DFT results

formula & symmetry & experimental value & method & remark & result \\
\hline
Na2UO3(IO3)4 & C2 & - & r2SCAN & - & energy above hull (E$_{hull}$) 114 meV per atom; energy of cohesion 3.52 eV/atom; density 4.74 g/cc; E$_{form}$ (SOC) -1.003 eV/atom \\
PrNdO$_2$Br$_2$ & P4mm & - & r2SCAN+rVV10 & 4f levels left out & energy above hull (E$_{hull}$) 1 meV per atom; density 6.43 g/cc \\
ScHBrCl & P$\bar{6}$m2 & - & r2SCAN+rVV10 & - & energy above hull (E$_{hull}$) 5 meV per atom; energy of cohesion 4.05 eV/atom; density 3.72 g/cc \\
RhZr$_6$Br$_{15}$ & Im$\bar{3}$m & - & r2SCAN+rVV10 & - & energy above hull (E$_{hull}$) 0.0 meV per atom; energy of cohesion 4.45 eV/atom; density 4.93 g/cc \\
Li3Pb2US6 & C2/m & - & r2SCAN & - & energy above hull (E$_{hull}$) 12 meV per atom; energy of cohesion 4.07 eV/atom; density 5.32 g/cc; E$_{form}$ (SOC) -1.239 eV/atom \\
CrVO$_3$ & P1 & - & r2SCAN+U & - & energy above hull (E$_{hull}$) 9 meV per atom; density 5.05 g/cc \\
Rb$_2$BaNb$_2$O$_7$ & C2/m & - & r2SCAN & - & energy above hull (E$_{hull}$) 0.0 meV per atom; energy of cohesion 5.88 eV/atom; density 5.41 g/cc \\
thortveitite-type Cd$_2$As$_2$O$_7$ & C2/m & - & r2SCAN & - & energy above hull (E$_{hull}$) 7 meV per atom; energy of cohesion 3.94 eV/atom; density 5.34 g/cc \\
Rb2LiNiF6 & I4/mmm & - & r2SCAN+U & - & energy above hull (E$_{hull}$) 21 meV per atom; density 4.30 g/cc \\
Ba$_2$Sb$_2$S$_5$ & Ima2 & - & r2SCAN+rVV10 & - & energy above hull (E$_{hull}$) 104 meV per atom; energy of cohesion 4.07 eV/atom; density 4.20 g/cc; E$_{form}$ (SOC) -1.245 eV/atom \\
Cs3KI4 & Cmmm & - & r2SCAN+rVV10 & - & energy above hull (E$_{hull}$) 43 meV per atom; energy of cohesion 2.87 eV/atom; density 3.69 g/cc; E$_{form}$ (SOC) -1.719 eV/atom \\
TlAgMgCl$_6$ & P$\bar{3}$1c & - & r2SCAN+rVV10 & - & energy above hull (E$_{hull}$) 5 meV per atom; energy of cohesion 3.00 eV/atom; density 4.23 g/cc; E$_{form}$ (SOC) -1.296 eV/atom \\
MnCrTiO6 & P42nm & - & r2SCAN+U & - & energy above hull (E$_{hull}$) 37 meV per atom; density 4.75 g/cc \\
Sr4Sb2O9 & P21/c & - & r2SCAN & - & energy above hull (E$_{hull}$) 11 meV per atom; energy of cohesion 5.05 eV/atom; density 5.69 g/cc; E$_{form}$ (SOC) -2.521 eV/atom \\
RaReO4 & I41/a & - & r2SCAN & - & energy above hull (E$_{hull}$) 0.0 meV per atom; energy of cohesion 5.70 eV/atom; density 7.28 g/cc; E$_{form}$ (SOC) -2.289 eV/atom \\
RbCoZnH$_6$ & P312 & - & r2SCAN & - & energy above hull (E$_{hull}$) 0.0 meV per atom; energy of cohesion 2.48 eV/atom; density 3.50 g/cc \\
Na$_2$Pb$_3$PaSe$_6$ & C2/m & - & r2SCAN+rVV10 & - & energy above hull (E$_{hull}$) 11 meV per atom; energy of cohesion 4.00 eV/atom; density 6.87 g/cc; E$_{form}$ (SOC) -1.055 eV/atom \\
FrK2F3 & P-3m1 & - & r2SCAN & - & energy above hull (E$_{hull}$) 30 meV per atom; density 4.50 g/cc; E$_{form}$ (SOC) -2.844 eV/atom \\
RbAcTe$_4$ & P4/nbm & - & r2SCAN+rVV10 & - & energy above hull (E$_{hull}$) 11 meV per atom; energy of cohesion 3.65 eV/atom; density 5.86 g/cc; E$_{form}$ (SOC) -1.194 eV/atom \\
S & C2 & S (Fddd): cohesive energy = 2.87 eV per atom; S (orthorhombic, Fddd): density = 2.1 g/cm³ & r2SCAN+rVV10 & - & energy above hull (E$_{hull}$) 6 meV per atom; energy of cohesion 3.07 eV/atom; density 2.12 g/cc \\
C$_6$H$_9$ClN$_2$O$_2$ & C2/c & - & r2SCAN+rVV10 & - & energy above hull (E$_{hull}$) 275 meV per atom; energy of cohesion 4.49 eV/atom; density 1.67 g/cc \\
C$_{28}$H$_{20}$N$_4$O$_{10}$ & P$\bar{1}$ & - & r2SCAN+rVV10 & - & energy above hull (E$_{hull}$) 302 meV per atom; energy of cohesion 5.25 eV/atom; density 1.66 g/cc \\
RbPbTbCl6 & P-31c & - & r2SCAN+rVV10 & 4f levels left out & energy above hull (E$_{hull}$) 56 meV per atom; density 3.64 g/cc \\
YUS3 & Pnma & - & r2SCAN & - & energy above hull (E$_{hull}$) 10 meV per atom; energy of cohesion 5.85 eV/atom; density 6.30 g/cc; E$_{form}$ (SOC) -2.148 eV/atom \\